Calculated properties

| Compound | Symmetry | Case | Theory | Remark | Volume [Å³/atom] |
|---|---|---|---|---|---|
| MnAuZn6 | P4/mmm | no spin | GGA-PBEsol | - | 13.6 |
| AlAu2Fe4Hf4In3Rh2 | Fmm2, orthorhombic | - | HSE | doubtful | 17.1 |